Simulation summary

With LAK, we obtain for inverse Heusler Fe2CoSi [F-43m] a net magnetic moment of 5.83 μB per formula unit.
Calculations on Mn8AlSi7N16 [P-4] with r2SCAN yield a net magnetic moment of 0.13 μB per formula unit.
Calculations on Sn3N4 [I-43d] with HSE06 yield a net magnetic moment of 0.00 μB per formula unit.
Calculations on 3C-CrBaO3 with PBEsol (remark: not the ground state) yield a net magnetic moment of 1.99 μB per formula unit.
Calculations on Ta2WRu [Fm-3m] with r2SCAN yield a net magnetic moment of 0.00 μB per formula unit.
With r2SCAN, we obtain for InNi2Cr [Pm-3m] (remark: another spin order may be lower) a net magnetic moment of 2.85 μB per formula unit.
With r2SCAN+U, we obtain for BaFeS2O8 [P-1] (remark: the magnetic order is undecided) a net magnetic moment of 0.00 μB per formula unit.
Calculations on CoCs2O3 [C2] with r2SCAN+U (remark: the magnetic order is undecided) yield a net magnetic moment of 3.0 μB per formula unit.